Simulation summary

| compound | functional | remark | S_vib(300 K) [k_B per atom] | zero-point energy [meV/atom] |
|---|---|---|---|---|
| cobalt-silicon-boron glass (68 at.% Co, 20 at.% Si and 12 at.% B) | r²SCAN | a learned potential made the glass; some cells are partly ordered | 2.95 | 49.1 |
| Nb-doped TiO2 glass (20 cation % Nb) | r2SCAN+rVV10 | a learned potential made the glass | 2.10 | 73.9 |
| Ni5W2B3 glass | r²SCAN | a learned potential made the glass | 2.98 | 52.8 |
| silver-germanium-tellurium-selenium glass (18 at.% Ag, 27 at.% Ge, 30 at.% Te and 25 at.% Se) | r2SCAN+rVV10 | a learned potential made the glass | 5.46 | 21.6 |
| antimony-tellurium-selenium glass (36 at.% Sb, 42 at.% Te and 22 at.% Se) | r2SCAN+rVV10 | a learned potential made the glass | 5.88 | 18.3 |
| Si-doped Al2O3 glass (8 cation % Si) | r2SCAN+rVV10 | a learned potential made the glass | 1.54 | 92.7 |
| amorphous Si81Al19 oxynitride with 50% N | r2SCAN+rVV10 | a learned potential made the glass | 1.41 | 106 |
| La-Hf-Zr-O glass (cation ratio La:Hf:Zr = 69:26:5) | r2SCAN+rVV10 | a learned potential made the glass | 2.97 | 54.1 |
| amorphous Ni50B35W15 | r²SCAN | a learned potential made the glass | 2.81 | 56.7 |
| amorphous Sn31Zn30Mg24Ga15 oxide | r2SCAN+rVV10 | a learned potential made the glass | 2.39 | 66.7 |
| a-B46C15H29N10 (ρ = 1.851 g/cm³) | r2SCAN+rVV10 | a learned potential made the glass | 0.773 | 180 |
| germanium-antimony-selenium glass (26 at.% Ge, 30 at.% Sb and 44 at.% Se) | r2SCAN+rVV10 | a learned potential made the glass | 5.12 | 24.1 |